When InGa3Se4 (space group P63mc) (at 600 K) is calculated with r2SCAN+rVV10, the lattice thermal conductivity κL is 5.0 W/mK, the κ_lat without phonon-isotope scattering is 5.1 W/mK, the lattice thermal conductivity including grain-boundary scattering (100 nm grains) is 3.5 W/mK, the lattice thermal diffusivity (D_lat) is 3.2 mm²/s, the isochoric heat capacity Cv is 1.59 MJ/(m³ K) and the anharmonic linewidth/frequency (heat-capacity-weighted, %) is 2.0.
We ran DFT (r2SCAN) on LaZnAsO (space group R3̄m) (600 K) and found that its phononic part of the thermal conductivity for heat flow along the crystallographic a axis is 3.9 W/mK, its κph ∥ b is 3.9 W/mK and its lattice thermal conductivity along [001] is 2.1 W/mK.
When SeO₂ (space group P2₁2₁2₁) (300 K) is calculated with r2SCAN+rVV10, the phononic part of the thermal conductivity for heat flow along the crystallographic a axis is 3.0 W/mK, the κph ∥ b is 1.3 W/mK and the lattice thermal conductivity along [001] is 1.8 W/mK.
When Ba₃Fe₂WO₉ (space group P6₃mc) (600 K) is calculated with r2SCAN+U, the lattice thermal conductivity κL is 1.7 W/mK, the κ_lat without phonon-isotope scattering is 1.7 W/mK, the lattice thermal conductivity including grain-boundary scattering (100 nm grains) is 1.6 W/mK, the lattice thermal diffusivity (D_lat) is 0.60 mm²/s, the isochoric heat capacity Cv is 2.86 MJ/(m³ K) and the anharmonic linewidth/frequency (heat-capacity-weighted, %) is 6.3.
When GdBi₂O₄I (space group P4/mmm) (600 K) is calculated with DFT (r2SCAN), the phononic part of the thermal conductivity for heat flow along the crystallographic a axis is 3.7 W/mK, the κph ∥ b is 3.7 W/mK and the lattice thermal conductivity along [001] is 0.72 W/mK.
When SrIn₂SnO₆ (space group R3̄) (300 K) is calculated with DFT (r2SCAN), the lattice thermal conductivity κL is 8.5 W/mK, the κ_lat without phonon-isotope scattering is 8.6 W/mK, the lattice thermal conductivity including grain-boundary scattering (100 nm grains) is 5.1 W/mK, the lattice thermal diffusivity (D_lat) is 4.0 mm²/s, the isochoric heat capacity Cv is 2.12 MJ/(m³ K) and the anharmonic linewidth/frequency (heat-capacity-weighted, %) is 1.5.
We ran r2SCAN+U on V₂O₃F (space group Cmcm) (300 K) and found that its lattice thermal conductivity κL is 21 W/mK, its κ_lat without phonon-isotope scattering is 21 W/mK, its lattice thermal conductivity including grain-boundary scattering (100 nm grains) is 13 W/mK, its lattice thermal diffusivity (D_lat) is 7.2 mm²/s, its isochoric heat capacity Cv is 2.85 MJ/(m³ K) and its anharmonic linewidth/frequency (heat-capacity-weighted, %) is 1.0.
We ran r2SCAN+rVV10 on CdAlSbS (space group R3m) (at 300 K) and found that its lattice thermal conductivity κL is 9.9 W/mK, its κ_lat without phonon-isotope scattering is 10 W/mK, its lattice thermal conductivity including grain-boundary scattering (100 nm grains) is 4.7 W/mK, its lattice thermal diffusivity (D_lat) is 7.1 mm²/s, its isochoric heat capacity Cv is 1.40 MJ/(m³ K) and its anharmonic linewidth/frequency (heat-capacity-weighted, %) is 1.1.
We ran r2SCAN+rVV10 on Ge₂SiAs₃ (space group C2/m) (600 K) and found that its lattice thermal conductivity κL is 7.8 W/mK, its κ_lat without phonon-isotope scattering is 8.0 W/mK, its lattice thermal conductivity including grain-boundary scattering (100 nm grains) is 4.6 W/mK, its lattice thermal diffusivity (D_lat) is 4.5 mm²/s, its isochoric heat capacity Cv is 1.73 MJ/(m³ K) and its anharmonic linewidth/frequency (heat-capacity-weighted, %) is 1.0.
We ran DFT (r2SCAN) on CuMgP₂O₇ (space group P1̄) (600 K) and found that its lattice thermal conductivity κL is 2.6 W/mK, its κ_lat without phonon-isotope scattering is 2.6 W/mK, its lattice thermal conductivity including grain-boundary scattering (100 nm grains) is 2.3 W/mK, its lattice thermal diffusivity (D_lat) is 0.79 mm²/s, its isochoric heat capacity Cv is 3.32 MJ/(m³ K) and its anharmonic linewidth/frequency (heat-capacity-weighted, %) is 4.3.
We ran DFT (r2SCAN) on La₃YV₄O₁₆ (space group C222) (300 K) and found that its phononic part of the thermal conductivity for heat flow along the crystallographic a axis is 6.1 W/mK, its κph ∥ b is 4.9 W/mK and its lattice thermal conductivity along [001] is 4.9 W/mK.
We ran DFT (r2SCAN) on CaZnGeO4 (space group Cmcm) (at 600 K) and found that its phononic part of the thermal conductivity for heat flow along the crystallographic a axis is 4.4 W/mK, its κph ∥ b is 3.8 W/mK and its lattice thermal conductivity along [001] is 8.6 W/mK.
We ran DFT (r2SCAN) on BaSr₂AlO₄F (space group I4/mcm) (300 K) and found that its phononic part of the thermal conductivity for heat flow along the crystallographic a axis is 3.4 W/mK, its κph ∥ b is 3.4 W/mK and its lattice thermal conductivity along [001] is 3.5 W/mK.
We ran r2SCAN+rVV10 on Mg₄TeSe₂S (space group P4̄m2) (300 K) and found that its lattice thermal conductivity κL is 9.7 W/mK, its κ_lat without phonon-isotope scattering is 10 W/mK, its lattice thermal conductivity including grain-boundary scattering (100 nm grains) is 5.3 W/mK, its lattice thermal diffusivity (D_lat) is 6.8 mm²/s, its isochoric heat capacity Cv is 1.42 MJ/(m³ K) and its anharmonic linewidth/frequency (heat-capacity-weighted, %) is 0.82.
When EuMoO₄F (space group P2₁/c) (300 K) is calculated with DFT (r2SCAN), the phononic part of the thermal conductivity for heat flow along the crystallographic a axis is 2.3 W/mK, the κph ∥ b is 1.9 W/mK and the lattice thermal conductivity along [001] is 2.6 W/mK.
When inverse spinel Zn₂SnO₄ (space group Imma) (300 K) is calculated with DFT (r2SCAN), the phononic part of the thermal conductivity for heat flow along the crystallographic a axis is 12 W/mK, the κph ∥ b is 15 W/mK and the lattice thermal conductivity along [001] is 11 W/mK.